Crystal & Space group & Theory & Minimum Mn–Os interatomic distance [Å] & Minimum Ta–Mn interatomic distance [Å] \\
\hline
Ta2Mn3Os & R-3m & r²SCAN & 2.47 & 2.91 \\